{"formula": "WNi2", "sg": "Immm", "case": "-2% biaxial strain in the (001) plane", "xc": "PBEsol+DMFT", "electronic heat capacity coefficient γ [mJ/(mol K²)]": 4.329}
{"formula": "La6ScSe8", "sg": "Fm-3m", "xc": "r2SCAN+rVV10", "energy above hull [meV/atom]": 30, "cohesive energy [eV/atom]": 5.63, "states at Fermi level [per eV per atom]": 0.50, "unenhanced Sommerfeld coefficient [mJ/(mol K²)]": 17.7, "density [g/cm³]": 5.74}
{"formula": "MnNi2Ge3", "sg": "Pnma", "xc": "r2SCAN, quasi-harmonic to first order, at constant pressure, with the electrons' part, if any", "heat capacity at constant pressure at 300 K by r2SCAN [J/(mol K)]": 144.0}
{"formula": "Ti4RhCu3", "sg": "P4mm", "xc": "PBEsol+DMFT", "electronic heat capacity coefficient γ [mJ/(mol K²)]": 14.336}
{"formula": "NiCo3", "sg": "P4/mmm", "xc": "PBEsol+DMFT", "electronic heat capacity coefficient γ [mJ/(mol K²)]": 145.20}
{"formula": "Hf2Ti2VSe10", "sg": "C2/m", "case": "2D form, 1 layer", "xc": "PBEsol+DMFT", "electronic heat capacity coefficient γ [mJ/(mol K²)]": 54.21}
{"formula": "NiZn2", "sg": "Cmcm", "xc": "r2SCAN, harmonic", "ratio of the lowest phonon gap's upper edge to its lower (1 if there is no gap) by r2SCAN": 1, "zero-point energy by r2SCAN [meV per atom]": 30.2, "vibrational entropy at 298 K by r2SCAN [J/(mol K)]": 99.6}
{"formula": "ZnGa2Se3S", "sg": "P1", "xc": "r2SCAN", "isochoric heat capacity (50 K) [J/(mol K)]": 52.5, "isochoric heat capacity (100 K) [J/(mol K)]": 106.4, "isochoric heat capacity (200 K) [J/(mol K)]": 149.8, "isochoric heat capacity (298 K) [J/(mol K)]": 162.4, "isochoric heat capacity (600 K) [J/(mol K)]": 171.5, "isochoric heat capacity (1000 K) [J/(mol K)]": 173.6}